cubic Rb2ReCl6 (#225)
functional: GGA-PBEsol
remark: not the ground state
magnetic moment: 3.00 μB/formula unit

trigonal Co7RhNi2 (#156)
functional: r²SCAN
remark: another spin order may be lower
magnetic moment: 14.69 μB per formula unit

triclinic CrSnSeO4 (#1)
functional: r2SCAN+U+rVV10
magnetic moment: 0.24 μB/formula unit

monoclinic SrCuAsF7 (#7)
functional: r2SCAN+rVV10
magnetic moment: 0.00 μB per formula unit

tetragonal WCo7 (#139)
functional: GGA-PBEsol
remark: another spin order may be lower
total spin moment: 7.11 μB per formula unit

realgar (As4S4) (#14)
functional: r2SCAN+rVV10
net magnetic moment: 0.00 μB per formula unit

tetragonal Ru3Mo3N4 (#99)
functional: HSE
remark: another spin order may be lower
net moment: 2.29 μB/formula unit

hexagonal Mn10Pb3Sn3 (#189)
functional: r²SCAN
net magnetic moment: 39.58 μB/formula unit

orthorhombic Mn3Fe2Ni2 (#44)
functional: GGA-PBEsol
remark: doubtful; another spin order may be lower
magnetic moment per formula unit: 2.11 μB

tetragonal Sr2CeTa2N6 (#139)
functional: r²SCAN
total spin moment: 0.00 μB per formula unit

Ag2GaAlSe4 (I-4)
functional: r2SCAN+rVV10
net moment: 0.00 μB/formula unit

orthorhombic Rh2Hg2B (#63)
functional: r²SCAN
total spin moment: 0.00 μB per formula unit

tetragonal RbLa3O4Br2 (#123)
functional: r²SCAN
M_tot per f.u.: 0.00 Bohr magnetons

rhombohedral CaSnF6 (#148)
functional: r2SCAN+rVV10
magnetic moment per formula unit: 0.00 μB

orthorhombic Ti3WN6 (#36)
functional: r²SCAN
total magnetic moment: 0.00 μB per formula unit

Pu2H4Se (R-3m)
functional: r²SCAN
magnetic moment: 0.00 μB per formula unit

trigonal ScVO4 (#151)
functional: r²SCAN
M_tot per f.u.: 0.00 Bohr magnetons

Gd2CuO4 (I4/mmm)
functional: PBEsol+SOC
remark: other calculations of this phase find no net moment
net moment per formula unit: 13.89 μB

Ag8Zn15Al8Sn2Te31 (P1)
functional: HSEsol
total magnetic moment per formula unit: 0.00 μB

cubic Eu3CdO (#221)
functional: r2SCAN+rVV10
total spin moment: 22.49 μB/formula unit

Cr2CoIr (P4/mmm)
functional: r²SCAN
M_tot per f.u.: 1.05 Bohr magnetons

tetragonal Li4NpO5 (#87)
functional: HSE
remark: other calculations of this phase find no net moment
total magnetic moment: 1.0 μB per formula unit

MgTiON (P4/nmm)
functional: r²SCAN
total spin moment: 0.00 μB/formula unit

hexagonal Hf7N (#194)
functional: r²SCAN
net moment per formula unit: 0.00 μB